First-principles data

When I-copper tungsten selenide is calculated with vdW-DF-cx, the calculated smallest direct bandgap minus fundamental bandgap of an isolated layer is 0.31 eV, the ionisation energy of a free-standing layer is 5.24 eV, the vacuum-level shift from one side of a freestanding layer to the other is 0.00 eV, the calculated bandgap difference ΔE$_g$ (isolated layer minus bulk crystal) is 0.09 eV and the isolated-layer net areal moment density m/A is 0 μB per nm².